Be3ZnS3Se (P3m1)
functional: BLYP+U
unit cell volume (Z = 1): 138.5 Å³

cooperite (PtS)
functional: TPSS
unit cell volume (4 atoms): 75.70 Å³

VIrRh₄ (No. 65)
functional: DFT-HSE06
unit cell volume (12 atoms): 160.8 Å³

ZrGa₂ (No. 63)
functional: DFT-r2SCAN
unit cell volume: 219.8 Å³
number of atoms in the cell: 12